DFT results

Calculations on TaCrC2 [P4/mmm, no. 123] with r2SCAN (remark: another spin order may be lower) yield a magnetic moment of 2.51 μB/formula unit.
Calculations on CuBP2Se6 [P1, no. 1] with r2SCAN+rVV10 yield a magnetic moment of 0.00 μB/formula unit.
Calculations on Ni5Ge [C2/m, no. 12] with r2SCAN yield a magnetic moment of 1.70 μB/formula unit.
Calculations on Sc2V3Sb4 [P-1] with r2SCAN+rVV10 yield a magnetic moment of 0.00 μB/formula unit.
Calculations on Na5Ca5Au2O4 [R-3m] with r2SCAN yield a magnetic moment of 0.00 μB/formula unit.
Calculations on LaY2IrO7 [Cmcm, no. 63] with HSE06 (remark: another spin order may be lower) yield a magnetic moment of 2.00 μB/formula unit.
Calculations on BiNpBr6 [C2/m] with r2SCAN+rVV10 yield a magnetic moment of 4.0 μB/formula unit.
With r2SCAN, we obtain for YCu3Pt4O12 [Im-3] a magnetic moment of 2.14 μB/formula unit.